Simulation summary

Task: estimate the DFT-HSE06 result for cubic CuPdZrMg [F-43m, no. 216].
Answer: theoretical band gap 0.0 eV

Q: What does DFT-HSE06 give for hexagonal Be4AgSbO7 [P63mc, no. 186]?
A: The theoretical band gap is 4.3 eV.